{"compound": "Au3Cu4PbO12", "space_group": "Im-3, cubic", "method": "r²SCAN", "volume of the conventional unit cell (Z = 2) [Å³]": 420.0}
{"compound": "CuPt2Cs3", "space_group": "R-3c, rhombohedral", "method": "PBEsol", "cell volume (hexagonal axes) [Å³]": 1227, "number of atoms in the cell": 36}
{"compound": "Ni2Ti3O8", "space_group": "C2/m", "method": "r²SCAN", "volume of the unit cell (Z = 2) [Å³]": 275.0}
{"compound": "Y2Co2CPb2", "space_group": "C2/m, monoclinic", "method": "PBEsol", "unit cell volume (14 atoms) [Å³]": 263.2}
{"compound": "molybdic oxide (MoO3)", "space_group": "Pc, monoclinic", "method": "r2SCAN+U", "volume of the conventional unit cell [Å³]": 213.6, "number of formula units Z": 4}
{"compound": "CsLi4AlAs2S", "space_group": "Ibam", "method": "r2SCAN+rVV10", "cell volume (72 atoms) [Å³]": 1466, "volume per atom [Å³]": 20.36}
{"compound": "PdNiNb", "space_group": "I4mm, tetragonal", "method": "SCAN+rVV10", "unit cell volume (6 atoms) [Å³]": 85.49}
{"compound": "perovskite potassium copper trifluoride", "space_group": "I4/mcm, tetragonal", "method": "r²SCAN", "unit cell volume (Z = 4) [Å³]": 265.4}